First-principles data

| compound | space group | system | method | remark | result |
|---|---|---|---|---|---|
| WS2 (tungsten disulphide) | P-6m2, hexagonal | Nb-on-W substitution, under growth conditions most conducive to the defect, on the 1a site at (0, 0, 0) | r2SCAN+rVV10 with HSE06 band edges | further charges may be stable | formation energy with Fermi level at valence band top (charge 0) 0.31 eV; formation energy with Fermi level at valence band top (charge -1) 0.43 eV |
| normal spinel Mg2TiO4 | Fd-3m | Pr on Mg's site, in the growth that favours it most | r2SCAN with HSE06 band edges | further charges may be stable | formation energy with Fermi level at valence band top (charge +1) -1.33 eV; formation energy with Fermi level at valence band top (charge 0) 3.88 eV |
| α-YSF | P4/nmm | F on S's site, in the growth that favours it most | r2SCAN with HSE06 band edges | - | formation energy with Fermi level at valence band top (charge +1) -1.63 eV; formation energy with Fermi level at valence band top (charge 0) 0.63 eV |
| Bi6MgO8(SO4)2 | C2, monoclinic | Sn-on-Bi substitution, 4c site (0.15, 0.51, 0.65), most favorable growth conditions for this defect | r2SCAN with HSE06 band edges | - | formation energy with Fermi level at valence band top (charge 0) 1.93 eV; formation energy with Fermi level at valence band top (charge -1) 3.93 eV |
| Bi2OS2 | P4/nmm, tetragonal | Sn-on-Bi substitution, 2c site (0.25, 0.25, 0.63), most favorable growth conditions for this defect | r2SCAN+rVV10 with HSE06 band edges | - | formation energy with Fermi level at valence band top (charge +1) 0.75 eV; formation energy with Fermi level at valence band top (charge 0) 1.26 eV; formation energy with Fermi level at valence band top (charge -1) 1.90 eV |
| ZrSe3 (zirconium triselenide) | P21/m, monoclinic | Sb-on-Se substitution, Wyckoff position 2e (0.61, 0.25, 0.83), at the chemical potential limit most favorable to the defect | r2SCAN+rVV10 with HSE06 band edges | - | formation energy with Fermi level at valence band top (charge +3) 1.14 eV; formation energy with Fermi level at valence band top (charge +2) 1.16 eV; formation energy with Fermi level at valence band top (charge +1) 1.30 eV; formation energy with Fermi level at valence band top (charge 0) 1.60 eV; formation energy with Fermi level at valence band top (charge -1) 2.32 eV |
| Ba2BiSbO6 | C2/m | Sn on Bi's site, in the growth that favours it most | r2SCAN with HSE06 band edges | - | formation energy with Fermi level at valence band top (charge +1) -1.13 eV; formation energy with Fermi level at valence band top (charge 0) 1.32 eV; formation energy with Fermi level at valence band top (charge -1) 3.30 eV |
| Ga2TeS2 | I41md, tetragonal | F-on-Te substitution, in the growth regime where the defect forms most readily | r2SCAN+rVV10 with HSE06 band edges | - | formation energy with Fermi level at valence band top (charge +1) 0.67 eV; formation energy with Fermi level at valence band top (charge 0) 1.99 eV; formation energy with Fermi level at valence band top (charge -1) 3.54 eV |
| WOF4 | I4 | interstitial F, in the growth that favours it most | r2SCAN+rVV10 with HSE06 band edges | - | formation energy with Fermi level at valence band top (charge +2) -0.35 eV; formation energy with Fermi level at valence band top (charge +1) 1.17 eV; formation energy with Fermi level at valence band top (charge 0) 2.83 eV; formation energy with Fermi level at valence band top (charge -1) 6.17 eV |
| Ba2B4Se13 | P21/c, monoclinic | Br-on-Se substitution, Wyckoff position 4e (0.46, 0.23, 0.94), at the chemical potential limit most favorable to the defect | r2SCAN with HSE06 band edges | - | formation energy with Fermi level at valence band top (charge +1) 0.56 eV; formation energy with Fermi level at valence band top (charge 0) 1.34 eV; formation energy with Fermi level at valence band top (charge -1) 2.25 eV |
| Cu3In2GaSe6 | C2, monoclinic | Se vacancy, 4c site (0.23, 0.38, 0.49), most favorable growth conditions for this defect | r2SCAN with HSE06 band edges | - | formation energy with Fermi level at valence band top (charge 0) 1.25 eV; formation energy with Fermi level at valence band top (charge -1) 2.69 eV; formation energy with Fermi level at valence band top (charge -2) 4.13 eV |
| rutile TiO2 | P42/mnm | Cu on Ti's site, in the growth that favours it most | r2SCAN with HSE06 band edges | further charges may be stable | formation energy with Fermi level at valence band top (charge -1) 3.08 eV; formation energy with Fermi level at valence band top (charge -2) 4.45 eV; formation energy with Fermi level at valence band top (charge -3) 6.84 eV |
| K2ThSeS2 | C2/m, monoclinic | Pr-on-Th substitution, in the growth regime where the defect forms most readily | r2SCAN+rVV10 with HSE06 band edges | - | formation energy with Fermi level at valence band top (charge +1) 0.65 eV; formation energy with Fermi level at valence band top (charge 0) 0.99 eV; formation energy with Fermi level at valence band top (charge -1) 1.90 eV |
| AgGaS2 | Pna21 | S vacancy, site 4a at 0.1 0.14 0.61, in the growth that favours it most | r2SCAN with HSE06 band edges | - | formation energy with Fermi level at valence band top (charge +2) -0.09 eV; formation energy with Fermi level at valence band top (charge 0) 1.75 eV; formation energy with Fermi level at valence band top (charge -1) 3.53 eV; formation energy with Fermi level at valence band top (charge -2) 5.86 eV |
| CdZn4Se4S | Imm2, orthorhombic | antisite S on the Se sublattice, Wyckoff position 4d (0, 0.1, 0.28), growth conditions most favorable for the defect | r2SCAN with HSE06 band edges | - | formation energy with Fermi level at valence band top (charge 0) 0.13 eV |
| Sb4Se3S3 | Pmc21 | S on Sb's site, site 2b at 0.5 0.21 0.62, in the growth that favours it most | r2SCAN+rVV10 with HSE06 band edges | further charges may be stable | formation energy with Fermi level at valence band top (charge +1) 0.54 eV; formation energy with Fermi level at valence band top (charge -1) 1.94 eV |
| AgCdInS3 | Cm, monoclinic | Y-on-Cd substitution, in the growth regime where the defect forms most readily | r2SCAN+rVV10 with HSE06 band edges | - | formation energy with Fermi level at valence band top (charge +1) 0.61 eV; formation energy with Fermi level at valence band top (charge 0) 1.84 eV |
| CdZnS2 | Pna21, orthorhombic | F-on-S substitution, under growth conditions most conducive to the defect, on the 4a site at (0.07, 0.61, 0.64) | r2SCAN with HSE06 band edges | - | formation energy with Fermi level at valence band top (charge +1) -0.74 eV; formation energy with Fermi level at valence band top (charge -1) 3.60 eV |
| sulvanite Cu3NbTe4 | - | Ti-on-Nb substitution, in the growth regime where the defect forms most readily | r2SCAN+rVV10 with HSE06 band edges | - | formation energy with Fermi level at valence band top (charge 0) 0.44 eV; formation energy with Fermi level at valence band top (charge -1) 0.52 eV |
| stibioclaudetite (SbAsO3) | P21/c | As on Sb's site, in the growth that favours it most | r2SCAN+rVV10 with HSE06 band edges | - | formation energy with Fermi level at valence band top (charge 0) 0.08 eV |
| PbTi2O6 | C2/m, monoclinic | Ti vacancy, chemical potentials set by the host's decomposition products | r2SCAN with HSE06 band edges | - | formation energy with Fermi level at valence band top (charge +3) -0.54 eV; formation energy with Fermi level at valence band top (charge +1) 1.97 eV; formation energy with Fermi level at valence band top (charge 0) 3.47 eV; formation energy with Fermi level at valence band top (charge -1) 4.98 eV; formation energy with Fermi level at valence band top (charge -2) 6.92 eV; formation energy with Fermi level at valence band top (charge -3) 9.73 eV |
| Cu2MgTiS4 | I-42m, tetragonal | Mg vacancy, in the growth regime where the defect forms most readily | r2SCAN with HSE06 band edges | further charges may be stable | formation energy with Fermi level at valence band top (charge 0) 1.97 eV; formation energy with Fermi level at valence band top (charge -1) 2.35 eV; formation energy with Fermi level at valence band top (charge -2) 2.71 eV |
| Rb2Sb2Se3S | P1, triclinic | Rb vacancy, under growth conditions most conducive to the defect, on the 1a site at (0.31, 0.71, 0.48) | r2SCAN+rVV10 with HSE06 band edges | - | formation energy with Fermi level at valence band top (charge +1) 0.44 eV; formation energy with Fermi level at valence band top (charge -1) 1.54 eV |
| Sr4CaO5 | I4/m | Li on Ca's site, in the growth that favours it most | r2SCAN with HSE06 band edges | further charges may be stable | formation energy with Fermi level at valence band top (charge +1) 1.68 eV; formation energy with Fermi level at valence band top (charge 0) 1.63 eV; formation energy with Fermi level at valence band top (charge -1) 2.50 eV |
| SrIn2P2 | P63/mmc, hexagonal | As-on-P substitution, in the growth regime where the defect forms most readily | r2SCAN+rVV10 with HSE06 band edges | - | formation energy with Fermi level at valence band top (charge 0) 0.01 eV |
| Sr3W2O9 | C2/c, monoclinic | F-on-O substitution, Wyckoff site 8f, x = 0.12, y = 0.48, z = 0.91, optimal growth conditions for forming this defect | r2SCAN with HSE06 band edges | further charges may be stable | formation energy with Fermi level at valence band top (charge +1) -2.72 eV; formation energy with Fermi level at valence band top (charge 0) 0.85 eV |
| GeSiO4 | P3121, trigonal | H interstitial, in the growth regime where the defect forms most readily | r2SCAN with HSE06 band edges | - | formation energy with Fermi level at valence band top (charge +1) -2.24 eV; formation energy with Fermi level at valence band top (charge 0) 3.29 eV; formation energy with Fermi level at valence band top (charge -1) 7.02 eV |
| ZnBeTe2 | Pmn21, orthorhombic | Mn-on-Zn substitution, in the growth regime where the defect forms most readily | r2SCAN+rVV10 with HSE06 band edges | - | formation energy with Fermi level at valence band top (charge -1) 2.47 eV; formation energy with Fermi level at valence band top (charge -2) 5.70 eV |
| Mg6Se5S | C2/m, monoclinic | F-on-Se substitution, Wyckoff site 4g, x = 0, y = 0.33, z = 0, growth conditions minimizing the defect's E_form | r2SCAN with HSE06 band edges | - | formation energy with Fermi level at valence band top (charge +1) -1.11 eV; formation energy with Fermi level at valence band top (charge 0) 1.65 eV; formation energy with Fermi level at valence band top (charge -1) 5.12 eV |
| C8H8Cu2N8 | P21/c, monoclinic | H vacancy, Wyckoff position 4e at (0.07, 0.01, 0.85), chemical potentials fixed by the host's decomposition products | r2SCAN+rVV10 with HSE06 band edges | further charges may be stable | formation energy with Fermi level at valence band top (charge 0) 1.55 eV; formation energy with Fermi level at valence band top (charge -1) 4.26 eV |
| KSrCoH6 | F-43m, cubic | Y-on-Sr substitution, chemical potentials set by the host's decomposition products | r2SCAN with HSE06 band edges | further charges may be stable | formation energy with Fermi level at valence band top (charge +1) -2.45 eV |
| La2MgZnTe5 | Cmc21, orthorhombic | Mg vacancy, in the growth regime where the defect forms most readily | r2SCAN+rVV10 with HSE06 band edges | further charges may be stable | formation energy with Fermi level at valence band top (charge +2) 1.60 eV; formation energy with Fermi level at valence band top (charge +1) 1.81 eV; formation energy with Fermi level at valence band top (charge 0) 1.76 eV; formation energy with Fermi level at valence band top (charge -1) 2.02 eV; formation energy with Fermi level at valence band top (charge -2) 2.19 eV |